{"compound": "ordered Ba₀.₅Ca₀.₅Cl₂", "space_group": "P2₁/m", "method": "r2SCAN+rVV10", "net magnetic moment μ [μ_B/atom]": 0.00}